When Pb2ZnMg3S4Se2 (P1) is calculated with PET-OMat-S (machine-learned potential), the cell volume V is 324.6 Å³ and the number of formula units Z is 1. When W3Ti5B4N4 (Pmm2) is calculated with r²SCAN, the cell volume V is 159.4 Å³ and the number of atoms in the cell is 16. When ordered W0.5Mo0.5S1.5Se0.5 (Cm) is calculated with rVV10, the cell volume V is 231.0 Å³ and the number of atoms in the cell is 12. When TaBaO2F3 (P2_1) is calculated with r2SCAN+rVV10, the cell volume V (Z = 2) is 203.0 Å³ and the volume per atom is 14.50 Å³.